Calculated properties

Compound, Symmetry, Case, Functional, Remark, Result
6R-TaS2, -, "N incorporated on the S sublattice (site 1 of 4), substituted fraction x = 1/16", PBEsol+D3(BJ), "doubtful: the cells may differ in a second way, such as a distortion that only some of them made, so their differences needn't come from the stated change", density of states within about 0.4 eV of the Fermi level 0.453 states/eV per atom
Pt(100)/CaTiO3(010) stack, -, -, r²SCAN+rVV10, this method failed a lab check: work of separation, work of separation 1.70 J/m²
tetragonal TiBa3S5, #140, "K incorporated on the Ba sublattice, Wyckoff position 8h (0.16, 0.66, 0), at the chemical potential limit most favourable to the defect", r²SCAN+rVV10 with HSE06 band edges, -, formation energy with Fermi level at valence band top (charge +1) 0.48 eV; formation energy with Fermi level at valence band top (charge 0) 0.57 eV; formation energy with Fermi level at valence band top (charge -1) 0.91 eV
rhombohedral LiRbB2Cl8, #148, -, r²SCAN + SOC, -, r2SCAN gap with the coupling 6.76 eV
orthorhombic BaGeO3, #19, "As incorporated on the Ge sublattice, defect formation energy minimized over growth conditions", r²SCAN with HSE06 band edges, -, formation energy with Fermi level at valence band top (charge +1) -2.41 eV; formation energy with Fermi level at valence band top (charge -1) 5.13 eV
hexagonal Mg5Eu, #191, -, r2SCAN, -, formation energy -0.05 eV/atom
rhombohedral Y8GeP3S4, #166, -, r2SCAN, -, elastic constant (C11) 167 GPa; elastic constant (C12) 44.2 GPa; elastic constant (C13) 57.2 GPa; elastic constant (C33) 146 GPa; elastic constant (C44) 75.2 GPa; elastic constant (C14) -19.3 GPa
orthorhombic Mn2O3F, #74, -, r²SCAN+U, -, field gradient Vzz (F) 11.7 ×10²¹ V/m²; field gradient's asymmetry (F) 0.65
tetragonal In3RhMg12, #123, -, r2SCAN, -, resistivity times mean free path along worst axis 14.5 ×10⁻¹⁶ Ω m²
orthorhombic Pb2SeTe, #59, "(100) surface, d_slab = 13.3 Å", HSE06, -, surface electron affinity 3.74 eV
PtGeS, Pca21, "(010) surface, 11.8 Å film", HSE06, -, calculated smallest direct gap 1.631 eV
Cu2MgCl4, P-42m, -, r2SCAN, -, lowest optical phonon at the zone centre (negative if imaginary) 41.46 cm⁻¹; mean electronic relative permittivity 3.318; long-wavelength refractive index (mean over directions) 1.821; birefringence (extraordinary less ordinary index) -0.042
triclinic HfIn16EuAs6Se36, #1, -, r²SCAN+rVV10, the magnetic order is undecided, magnetic moment 0.11 μB/atom
tetragonal RuScNa2O6, #139, -, rev-vdW-DF2, -, density of states within about 0.4 eV of the Fermi level 0.388 states/eV per atom
Y2(CN2)3, C2/m, "Ca on Y's site, in equilibrium with the phases into which the crystal would decompose", r²SCAN with HSE06 band edges, further charges may be stable, formation energy with Fermi level at valence band top (charge 0) 2.05 eV; formation energy with Fermi level at valence band top (charge -1) 2.96 eV
trigonal YLa2O3, #164, -, rSCAN, -, density of states within about 0.2 eV of the Fermi level 0.461 states/eV per atom